compound, system, method, substitution energy [eV]
6R-tantalum disulfide, "Pd replacing Ta (Pd_Ta) (site 1 of 2), substitution level 1/8", r2SCAN+D3(BJ), 3.22